First-principles data

We ran r²SCAN on ZrV₂B₆ in No. 191 and found that its cell volume is 78.93 Å³ and its number of formula units Z is 1.

When gamma-CuI is calculated with PBEsol, the cell volume (8 atoms) is 210.0 Å³.

When Y₂Mo₃O₁₂ in No. 32 is calculated with r2SCAN+U, the cell volume is 1133 Å³ and the number of atoms in the cell is 68.

We ran PBEsol on HfZr2TaSi4 in Pmmm and found that its cell volume is 134.8 Å³ and its number of atoms in the cell is 8.

We ran PBEsol on MgSiSbAs in I212121 and found that its cell volume (16 atoms) is 421.7 Å³.

We ran PBEsol on In₇NP₆ in No. 160 and found that its cell volume (hexagonal axes) is 1004 Å³ and its number of atoms in the cell is 42.

We ran r²SCAN on GaTaO₄ in No. 65 and found that its cell volume (12 atoms) is 130.6 Å³.

We ran PBE on CaAl2Si2-type BaCd₂As₂ in No. 164 and found that its cell volume is 141.3 Å³ and its number of formula units Z is 1.

When ordered Al₀.₂₅Ga₀.₇₅Sb₀.₇₅P₀.₂₅ in No. 160 is calculated with PET-OMat-S (machine-learned potential), the cell volume (hexagonal axes, 24 atoms) is 662.3 Å³.

We ran r²SCAN on Tb₄Al₁₃ in No. 229 and found that its cell volume is 662.7 Å³ and its number of formula units Z is 2.

When BaCaPt₃Cu in No. 160 is calculated with PBEsol, the cell volume (hexagonal axes, Z = 3) is 340.7 Å³.

We ran SevenNet-l3i5+D3(BJ) (machine-learned potential) on half-Heusler HfRhSb in No. 216 and found that its cell volume is 244.2 Å³ and its number of formula units Z is 4.

We ran r2SCAN+D3(BJ) on HfSe₅ in No. 63 and found that its cell volume is 622.9 Å³ and its number of formula units Z is 4.

When Mg₂CdSn₂S₅ in No. 139 is calculated with PET-OMat-S (machine-learned potential), the cell volume (Z = 2) is 434.0 Å³.

We ran r²SCAN on GeCO₄ in No. 216 and found that its cell volume (24 atoms) is 357.7 Å³.

We ran r²SCAN on TiTa₂ in No. 139 and found that its cell volume is 107.1 Å³ and its number of atoms in the cell is 6.

We ran r2SCAN+rVV10 on Ac3SbSe3 in C2 and found that its cell volume (28 atoms) is 866.9 Å³.

When Zr₂NiPb in No. 11 is calculated with MACE-MPA-0 (machine-learned potential) (remark: doubtful: it relaxed to a cell whose proportions differ from the given one's by over 8%), the cell volume is 165.2 Å³ and the number of atoms in the cell is 8.

We ran LAK on CsBi3Se5 in Pnma and found that its cell volume (Z = 4) is 1260 Å³.

We ran r2SCAN+rVV10 on K2Na2ZnSb2 in R-3m and found that its cell volume (hexagonal axes, Z = 3) is 755.4 Å³.

We ran PBEsol on cubic PbZrO3 in Pm-3m and found that its cell volume (Z = 1) is 71.11 Å³.

We ran MACE-MPA-0 (machine-learned potential) on W2Co3Al3 in P4mm and found that its cell volume (8 atoms) is 104.4 Å³.

We ran r²SCAN on Mg5PdGa in P4/mmm and found that its cell volume (7 atoms) is 139.2 Å³.

When YLu₃Ni₄Sb₄ in No. 215 is calculated with r2SCAN+rVV10, the cell volume (Z = 1) is 241.4 Å³.